Calculated properties

r2SCAN+rVV10 shifted to the HSE06 gap gives ZrIBr (P21/m, monoclinic) a long-wavelength limit of the optical refractive index n∞ of 3.31, an electronic contribution to the dielectric constant of 10.9, a n at 589 nm of 3.04, a long-wavelength Δn of 1.806, a birefringence (λ = 589 nm) of 1.001 and an optical absorption edge at 1 μm⁻¹ (direct transitions only) of 0.74 eV. r2SCAN+rVV10 shifted to the HSE06 gap predicts that MgAg3K3Br8 (R-3m, rhombohedral) has a long-wavelength limit of the optical refractive index n∞ of 1.81, an electronic contribution to the dielectric constant of 3.29, a n at 589 nm of 1.85, a long-wavelength Δn of 0.021, a birefringence (λ = 589 nm) of 0.025 and a Vd of 32. r2SCAN+rVV10 shifted to the HSE06 gap gives Sn3O2F2 (Pnma, orthorhombic) a long-wavelength limit of the optical refractive index n∞ of 2.04, an electronic contribution to the dielectric constant of 4.17, a n at 589 nm of 2.14, a long-wavelength Δn of 0.070, a birefringence (λ = 589 nm) of 0.103 and a Vd of 13. r2SCAN+rVV10 shifted to the HSE06 gap predicts that C13H9NO2 (P21, monoclinic) has a long-wavelength limit of the optical refractive index n∞ of 1.93, an electronic contribution to the dielectric constant of 3.71, a n at 589 nm of 2.04, a long-wavelength Δn of 0.584, a birefringence (λ = 589 nm) of 0.740 and a Vd of 9.8. Experiment gives ZnSe (F-43m) a refractive index of 2.44 (at 2300 nm). Experiment gives ZnSe (cubic, F-43m) an electronic permittivity of 5.9. r2SCAN shifted to the HSE06 gap gives wurtzite ZnSe (P63mc) a long-wavelength limit of the optical refractive index n∞ of 2.45, an electronic contribution to the dielectric constant of 5.99, a n at 589 nm of 2.61, a long-wavelength Δn of 0.018, a birefringence (λ = 589 nm) of 0.017 and an optical absorption edge at 1 μm⁻¹ (direct transitions only) of 2.51 eV. r2SCAN+rVV10 shifted to the HSE06 gap gives (NH4)2Zn(H2P2O7)2·2H2O (P-1) a long-wavelength limit of the optical refractive index n∞ of 1.54, an electronic contribution to the dielectric constant of 2.36, a n at 589 nm of 1.54, a long-wavelength Δn of 0.044, a birefringence (λ = 589 nm) of 0.044 and a Vd of 88. r2SCAN shifted to the HSE06 gap gives LiAgB2F8 (P-3m1, trigonal) a long-wavelength limit of the optical refractive index n∞ of 1.39, an electronic contribution to the dielectric constant of 1.93, a n at 589 nm of 1.39, a long-wavelength Δn of 0.001, a birefringence (λ = 589 nm) of 0.001 and a Vd of 120. r2SCAN shifted to the HSE06 gap predicts that TlRuF6 (R-3m) has a long-wavelength limit of the optical refractive index n∞ of 1.83, an electronic contribution to the dielectric constant of 3.34, a n at 589 nm of 1.91, a long-wavelength Δn of 0.042, a birefringence (λ = 589 nm) of 0.071 and an optical absorption edge at 1 μm⁻¹ (direct transitions only) of 2.87 eV. r2SCAN+U+rVV10 shifted to the HSE06 gap gives MnLi3Na3Br8 (R-3m, rhombohedral) a long-wavelength limit of the optical refractive index n∞ of 1.78, an electronic contribution to the dielectric constant of 3.16, a n at 589 nm of 1.81, a long-wavelength Δn of 0.005, a birefringence (λ = 589 nm) of 0.006 and a Vd of 36. r2SCAN shifted to the HSE06 gap predicts that Dy3O4Br (Cmcm, orthorhombic) has a long-wavelength limit of the optical refractive index n∞ of 1.92, an electronic contribution to the dielectric constant of 3.70, a n at 589 nm of 1.95, a long-wavelength Δn of 0.012, a birefringence (λ = 589 nm) of 0.014 and a Vd of 43. r2SCAN+rVV10 shifted to the HSE06 gap predicts that HfU2Rb2Se6 (C2/m, monoclinic) has a long-wavelength limit of the optical refractive index n∞ of 2.91, an electronic contribution to the dielectric constant of 8.45, a n at 589 nm of 1.75, a long-wavelength Δn of 1.079, a birefringence (λ = 589 nm) of 1.018 and an optical absorption edge at 1 μm⁻¹ (direct transitions only) of 0.99 eV. r2SCAN+rVV10 shifted to the HSE06 gap gives C6H8Ag2N4O6S (P-1, triclinic) a long-wavelength limit of the optical refractive index n∞ of 1.83, an electronic contribution to the dielectric constant of 3.34, a n at 589 nm of 1.90, a long-wavelength Δn of 0.383, a birefringence (λ = 589 nm) of 0.448 and an optical absorption edge at 1 μm⁻¹ (direct transitions only) of 2.77 eV. r2SCAN+U+rVV10 shifted to the HSE06 gap predicts that CsTlMnBr4 (P21/m) has a long-wavelength limit of the optical refractive index n∞ of 1.89, an electronic contribution to the dielectric constant of 3.58, a n at 589 nm of 1.95, a long-wavelength Δn of 0.061, a birefringence (λ = 589 nm) of 0.069 and a Vd of 23. r2SCAN+rVV10 shifted to the HSE06 gap predicts that CaAgK2Br5 (Cmc21, orthorhombic) has a long-wavelength limit of the optical refractive index n∞ of 1.78, an electronic contribution to the dielectric constant of 3.18, a n at 589 nm of 1.82, a long-wavelength Δn of 0.012, a birefringence (λ = 589 nm) of 0.015 and a Vd of 32. r2SCAN+rVV10 shifted to the HSE06 gap gives ScKGe2Br8 (P-1, triclinic) a long-wavelength limit of the optical refractive index n∞ of 2.06, an electronic contribution to the dielectric constant of 4.24, a n at 589 nm of 2.15, a long-wavelength Δn of 0.137, a birefringence (λ = 589 nm) of 0.184 and a Vd of 15. r2SCAN+rVV10 shifted to the HSE06 gap predicts that TlMnPuS3 (P21/m) has a long-wavelength limit of the optical refractive index n∞ of 2.41, an electronic contribution to the dielectric constant of 5.80, a n at 589 nm of 2.57, a long-wavelength Δn of 0.222, a birefringence (λ = 589 nm) of 0.319 and an optical absorption edge at 1 μm⁻¹ (direct transitions only) of 2.53 eV. r2SCAN shifted to the HSE06 gap with spin–orbit coupling predicts that Bi2TeSeCl2 (P3m1) has a long-wavelength limit of the optical refractive index n∞ of 3.13, an electronic contribution to the dielectric constant of 9.82, a n at 589 nm of 3.51, a long-wavelength Δn of 0.526, a birefringence (λ = 589 nm) of 0.617 and an optical absorption edge at 1 μm⁻¹ (direct transitions only) of 0.84 eV. r2SCAN shifted to the HSE06 gap predicts that RhSc3O6 (R-3, rhombohedral) has a long-wavelength limit of the optical refractive index n∞ of 2.12, an electronic contribution to the dielectric constant of 4.50, a n at 589 nm of 2.17, a long-wavelength Δn of 0.012, a birefringence (λ = 589 nm) of 0.012 and a Vd of 30. r2SCAN+rVV10 shifted to the HSE06 gap gives CsRb3I4 (Cmmm) a long-wavelength limit of the optical refractive index n∞ of 1.70, an electronic contribution to the dielectric constant of 2.88, a n at 589 nm of 1.73, a long-wavelength Δn of 0.001, a birefringence (λ = 589 nm) of 0.001 and a Vd of 27. r2SCAN shifted to the HSE06 gap gives Ba2PtNpO6 (C2/m) a long-wavelength limit of the optical refractive index n∞ of 2.33, an electronic contribution to the dielectric constant of 5.41, a n at 589 nm of 2.54, a long-wavelength Δn of 0.254, a birefringence (λ = 589 nm) of 0.464 and an optical absorption edge at 1 μm⁻¹ (direct transitions only) of 2.56 eV. r2SCAN shifted to the HSE06 gap gives Co3MnSe4 (P-43m) a long-wavelength limit of the optical refractive index n∞ of 2.91, an electronic contribution to the dielectric constant of 8.46, a n at 589 nm of 4.13, an optical absorption edge at 1 μm⁻¹ (direct transitions only) of 1.96 eV, a calculated onset–gap separation (E_onset − E_gap) of 0.29 eV and an optical absorption edge at 10 μm⁻¹ (direct transitions only) of 2.02 eV. r2SCAN+rVV10 shifted to the HSE06 gap gives YNaCs2Sb2 (Ibam, orthorhombic) a long-wavelength limit of the optical refractive index n∞ of 2.51, an electronic contribution to the dielectric constant of 6.30, a n at 589 nm of 3.19, a long-wavelength Δn of 0.153, a birefringence (λ = 589 nm) of 0.694 and an optical absorption edge at 1 μm⁻¹ (direct transitions only) of 2.14 eV. r2SCAN shifted to the HSE06 gap gives VCuO3 (Cm, monoclinic) a long-wavelength limit of the optical refractive index n∞ of 2.55, an electronic contribution to the dielectric constant of 6.48, a n at 589 nm of 3.60, a long-wavelength Δn of 0.512, a birefringence (λ = 589 nm) of 1.193 and an optical absorption edge at 1 μm⁻¹ (direct transitions only) of 2.15 eV. r2SCAN+rVV10 shifted to the HSE06 gap predicts that Cs3CdNO3I4 (Pnma, orthorhombic) has a long-wavelength limit of the optical refractive index n∞ of 1.82, an electronic contribution to the dielectric constant of 3.30, a n at 589 nm of 1.86, a long-wavelength Δn of 0.056, a birefringence (λ = 589 nm) of 0.062 and a Vd of 24. r2SCAN+rVV10 shifted to the HSE06 gap predicts that PaCsOS2 (P21/m, monoclinic) has a long-wavelength limit of the optical refractive index n∞ of 2.07, an electronic contribution to the dielectric constant of 4.30, a n at 589 nm of 2.17, a long-wavelength Δn of 0.238, a birefringence (λ = 589 nm) of 0.305 and a Vd of 14. r2SCAN+rVV10 shifted to the HSE06 gap gives C10H13ClN4O3 (P-1, triclinic) a long-wavelength limit of the optical refractive index n∞ of 1.74, an electronic contribution to the dielectric constant of 3.02, a n at 589 nm of 1.77, a long-wavelength Δn of 0.306, a birefringence (λ = 589 nm) of 0.344 and a Vd of 29. r2SCAN shifted to the HSE06 gap predicts that Zr6Rb2O13 (C2/m, monoclinic) has a long-wavelength limit of the optical refractive index n∞ of 1.88, an electronic contribution to the dielectric constant of 3.54, a n at 589 nm of 1.91, a long-wavelength Δn of 0.075, a birefringence (λ = 589 nm) of 0.080 and a Vd of 40. r2SCAN shifted to the HSE06 gap with spin–orbit coupling predicts that Pb2Cs2TeSe2 (C2/m, monoclinic) has a long-wavelength limit of the optical refractive index n∞ of 2.87, an electronic contribution to the dielectric constant of 8.24, a n at 589 nm of 3.04, a long-wavelength Δn of 0.584, a birefringence (λ = 589 nm) of 1.024 and an optical absorption edge at 1 μm⁻¹ (direct transitions only) of 1.22 eV. r2SCAN shifted to the HSE06 gap with spin–orbit coupling gives MoWTe2Se2 (P3m1, trigonal) a long-wavelength limit of the optical refractive index n∞ of 3.79, an electronic contribution to the dielectric constant of 14.3, a n at 589 nm of 4.38, a long-wavelength Δn of 0.804, a birefringence (λ = 589 nm) of 1.019 and an optical absorption edge at 1 μm⁻¹ (direct transitions only) of 1.29 eV. r2SCAN+rVV10 shifted to the HSE06 gap predicts that Au2SrGeSe4 (I222, orthorhombic) has a long-wavelength limit of the optical refractive index n∞ of 2.77, an electronic contribution to the dielectric constant of 7.68, a n at 589 nm of 3.15, a long-wavelength Δn of 0.287, a birefringence (λ = 589 nm) of 0.433 and an optical absorption edge at 1 μm⁻¹ (direct transitions only) of 2.21 eV. r2SCAN shifted to the HSE06 gap gives AgK2RbF6 (P21/c, monoclinic) a long-wavelength limit of the optical refractive index n∞ of 1.56, an electronic contribution to the dielectric constant of 2.42, a n at 589 nm of 1.60, a long-wavelength Δn of 0.011, a birefringence (λ = 589 nm) of 0.013 and a Vd of 18. r2SCAN shifted to the HSE06 gap gives BaCoCm2S5 (I4/mcm, tetragonal) a long-wavelength limit of the optical refractive index n∞ of 2.59, an electronic contribution to the dielectric constant of 6.71, a n at 589 nm of 2.88, a long-wavelength Δn of 0.058, a birefringence (λ = 589 nm) of 0.242 and an optical absorption edge at 1 μm⁻¹ (direct transitions only) of 2.26 eV.